Simulation summary

[r2SCAN+rVV10] Cs3B2C6 (R-3m), (0001) surface: surface energy γ = 0.1 J/m²